Simulation summary

* C4H2Cl2N4O2 in C2/c, Cl vacancy, site 8f at 0.16 0.24 0.36: hybrid DFT (HSE06) (remark: further charges may be stable) (+/0) donor level above the valence band 0.57 eV, (+/0) donor level below the conduction band 2.93 eV
* Zn2SnSiAs4 in I-4, Zn vacancy, site 2a at 0 0 0: DD-RSH-CAM (remark: further charges may be stable) (2+/2-) transition level above the valence band 0.30 eV, (2+/2-) transition level below the conduction band 1.20 eV
* Th2Se5 in Pbcn, no. 60, Sb replacing Se, crystallographic site 8d, x/a = 0.13, y/b = 0.39, z/c = 0.12: DD-RSH-CAM (0/-) acceptor level above the valence band 0.00 eV, (0/-) acceptor level below the conduction band 1.27 eV
* Cu2CdSiSe4 in Pmn21, Cd on Cu's site: r2SCAN with HSE06 band edges (remark: further charges may be stable) (+/0) donor level above the valence band 1.55 eV, (+/0) donor level below the conduction band 0.02 eV
* Ag2MgSnS4 in P-42m, no. 111, antisite Sn on the Mg sublattice: hybrid DFT (HSE06) (remark: further charges may be stable) (2+/+) double donor level above the valence band 0.82 eV, (2+/+) double donor level below the conduction band 0.78 eV, (+/0) donor level above the valence band 0.86 eV, (+/0) donor level below the conduction band 0.73 eV
* cubic Y2O3 in Ia-3, interstitial O next to interstitial O: hybrid DFT (HSE06) (remark: O_i–O_i(-4) is lower with its parts further apart) (2-/4-) transition level above the valence band 2.87 eV, (2-/4-) transition level below the conduction band 2.79 eV
* BaZn2O3 in Immm, no. 71, O vacancy, crystallographic position 4j, x/a = 0.5, y/b = 0, z/c = 0.21: r2SCAN with HSE06 band edges (remark: further charges may be stable) (2+/0) transition level above the valence band 2.41 eV, (2+/0) transition level below the conduction band 0.74 eV
* defect chalcopyrite ZnAl2Te4, Zn vacancy: hybrid DFT (HSE06) (remark: further charges may be stable) (0/-) acceptor level above the valence band 0.49 eV, (0/-) acceptor level below the conduction band 1.96 eV, (-/2-) double acceptor level above the valence band 0.84 eV, (-/2-) double acceptor level below the conduction band 1.60 eV
* wurtzite GaN in P63mc, Mn on Ga's site next to O on N's site: hybrid DFT (HSE06) (2+/+) double donor level above the valence band 0.27 eV, (2+/+) double donor level below the conduction band 2.93 eV, (+/0) donor level above the valence band 1.06 eV, (+/0) donor level below the conduction band 2.14 eV
* 1T-ZrS2 in P-3m1, no. 164, Zr vacancy: hybrid DFT (HSE06) (2+/0) transition level above the valence band 0.00 eV, (2+/0) transition level below the conduction band 1.71 eV, (0/2-) transition level above the valence band 1.09 eV, (0/2-) transition level below the conduction band 0.63 eV, (2-/4-) transition level above the valence band 1.47 eV, (2-/4-) transition level below the conduction band 0.24 eV
* baddeleyite-type HfO2, S-N pair (S_O–N_i): PBE0 (remark: S_O–N_i(+1) can rearrange into a lower defect; S_O–N_i(-1) can rearrange into a lower defect; S_O–N_i can rearrange into a lower defect; a level of S_O–N_i may be missing) (+/-) transition level above the valence band 3.46 eV
* monoclinic Sr2ZnWO6, Al replacing Zn: hybrid DFT (HSE06) (remark: further charges may be stable; The perfect crystal gains by a distortion that a defect or a carrier set off in another calculation, so it is probably unstable at 0 K, and these numbers are for the undistorted form) (+/0) donor level above the valence band 3.93 eV, (+/0) donor level below the conduction band 0.65 eV